Simulation summary

| Crystal | Space group | System | Functional | Remark | Result | lab value |
|---|---|---|---|---|---|---|
| tetragonal Gd$_{2}$Sc$_{2}$Ge$_{2}$O | #139 | - | DFT-r2SCAN | - | modulus of the scandium nuclear quadrupole coupling e²Qq/h 19.8 MHz; frequency of the uppermost Sc NQR line 4.24 MHz; electric field gradient V$_{zz}$ at Ge -0.51 ×10²¹ V/m²; germanium electric field gradient (EFG) asymmetry parameter 0.00; modulus of the germanium nuclear quadrupole coupling e²Qq/h 2.41 MHz; frequency of the uppermost Ge NQR line 0.402 MHz | - |
| LiGa(111) on Hf$_{3}$AlN(001) | - | - | r2SCAN+rVV10 | - | ideal work of separation (W$_{sep}$) 1.98 J m⁻²; shortest interatomic distance across the interface 1.84 Å; contact potential difference -0.590 eV | - |
| CsAsSe2 | Pbca | As on Se's site, site 8c at 0.02 0.63 0.72, in the growth that favours it most | r2SCAN+rVV10 with HSE06 band edges | - | formation energy E$_{f}$ of the defect with charge +1 for a Fermi level at the top of the valence band 0.68 eV; formation energy E$_{f}$ of the defect with charge 0 for a Fermi level at the top of the valence band 0.78 eV; formation energy E$_{f}$ of the defect with charge -1 for a Fermi level at the top of the valence band 1.79 eV | - |
| NiRh12Ir3 | P4/mmm | - | DFT-r2SCAN | - | D(E$_{F}$) 1.11 per eV per atom | - |
| tetragonal ThGeS | #139 | - | DFT-r2SCAN | - | theoretical density 8.28 g cm⁻³; formation energy with respect to competing phases -93 meV atom⁻¹; cohesion energy 5.84 eV/atom; D(E$_{F}$) 0.22 per eV per atom | ThGeS (tetragonal, P4/nmm): density 8.46 g/cm³ (powder, X-ray density) |
| rhombohedral ordered Cs$_{0.5}$Li$_{0.5}$TlBr$_{4}$ | #155 | - | r2SCAN+rVV10 | - | energy above hull (E$_{hull}$) 42 meV atom⁻¹; cohesion energy 2.58 eV/atom; theoretical density 4.85 g cm⁻³; energy of formation including the spin-orbit interaction -0.998 eV/atom | - |
| P4/nmm TaMoN(001) on P63mc CdSe(10-10) | - | - | r2SCAN+rVV10 | this method failed a lab check: work of separation | ideal work of separation (W$_{sep}$) 0.79 J m⁻² | - |
| Y2S3 | R-3c | - | r2SCAN+SOC | - | Δ$_{SO}$ 0.11 eV; spin splitting of the valence band 0.00 meV; VB spin-splitting coefficient α 0.00 eV Å; magnitude of the conduction-band spin splitting 0.00 meV; CB spin-splitting coefficient α 0.00 eV Å | - |